{"compound": "Cu2GeHfO4", "space_group": "No. 164", "method": "r2SCAN", "unit-cell volume (Z = 1) [Å³]": 108.5}
{"compound": "C18H34N4O6", "space_group": "No. 2", "method": "r²SCAN+rVV10", "unit-cell volume (Z = 1) [Å³]": 491.7, "volume per atom [Å³]": 7.930}
{"compound": "InTe", "space_group": "No. 12", "method": "PET-OMat-S+D3(BJ) (machine-learned potential)", "unit-cell volume (8 atoms) [Å³]": 243.8}
{"compound": "HfZr5O6", "space_group": "P-62m", "method": "TM", "unit-cell volume (12 atoms) [Å³]": 153.7}
{"compound": "chalcopyrite CdSnAs2", "space_group": "I-42d", "method": "HSE06+D3", "unit-cell volume (Z = 4) [Å³]": 434.1, "volume per atom [Å³]": 27.13}
{"compound": "Mg5PdIn", "space_group": "P4/mmm", "method": "vdW-DF-C09", "unit-cell volume (Z = 1) [Å³]": 148.5}
{"compound": "SiS", "space_group": "Cmc21", "method": "r²SCAN+rVV10", "unit-cell volume (Z = 4) [Å³]": 177.1, "volume per atom [Å³]": 22.14}
{"compound": "Nb10PdPt", "space_group": "C2/m", "method": "PBEsol", "unit-cell volume [Å³]": 407.7, "number of atoms in the cell": 24}
{"compound": "Hf2TeO6", "space_group": "No. 14", "method": "r²SCAN+rVV10", "unit-cell volume [Å³]": 899.3, "number of formula units Z": 8}
{"compound": "D019 TiCo3", "method": "r2SCAN", "remark": "doubtful", "unit-cell volume [Å³]": 93.12, "number of formula units Z": 2}
{"compound": "Ag2Au2SnSb", "space_group": "No. 99", "method": "r2SCAN", "unit-cell volume [Å³]": 123.1, "number of formula units Z": 1}
{"compound": "In8SbP7", "space_group": "No. 216", "method": "r2SCAN", "unit-cell volume [Å³]": 1718, "number of formula units Z": 4}
{"compound": "AlSCl", "space_group": "No. 12", "method": "rev-vdW-DF2", "unit-cell volume [Å³]": 283.2, "number of formula units Z": 4}
{"compound": "Hf2PdH2", "space_group": "No. 139", "method": "PBEsol", "unit-cell volume (10 atoms) [Å³]": 122.0}
{"compound": "ZrPtNi4", "space_group": "No. 216", "method": "HSE06", "unit-cell volume (Z = 4) [Å³]": 303.0, "volume per atom [Å³]": 12.63}
{"compound": "Gd2Co2BC3", "space_group": "P1", "method": "PBEsol", "unit-cell volume (8 atoms) [Å³]": 97.95}
{"compound": "GeSb2Se2Te2", "space_group": "No. 160", "method": "LDA", "unit-cell volume (hexagonal axes, Z = 3) [Å³]": 565.3}
{"compound": "Mn4O7", "space_group": "R-3", "method": "r²SCAN+U", "unit-cell volume (hexagonal axes, Z = 6) [Å³]": 737.2, "volume per atom [Å³]": 11.17}
{"compound": "HfZrSiP", "space_group": "No. 187", "method": "PET-MAD-S 1.6 (machine-learned potential)", "unit-cell volume (Z = 2) [Å³]": 151.7, "volume per atom [Å³]": 18.96}
{"compound": "C9H10CuN6O", "space_group": "No. 2", "method": "r²SCAN+rVV10", "unit-cell volume [Å³]": 511.9, "number of formula units Z": 2, "volume per atom [Å³]": 9.480}
{"compound": "Fe5PtPdNi", "space_group": "No. 38", "method": "MACE-MPA-0 (machine-learned potential)", "unit-cell volume (16 atoms) [Å³]": 206.9, "volume per atom [Å³]": 12.93}
{"compound": "Na2TaNbS6", "space_group": "R3", "method": "PBEsol", "unit-cell volume (hexagonal axes) [Å³]": 664.0, "number of formula units Z": 3}
{"compound": "ZrCuAl", "space_group": "No. 74", "method": "EAM (force field)", "unit-cell volume (Z = 4) [Å³]": 197.1}
{"compound": "BaGeO3", "space_group": "No. 4", "method": "r2SCAN", "unit-cell volume (10 atoms) [Å³]": 176.6}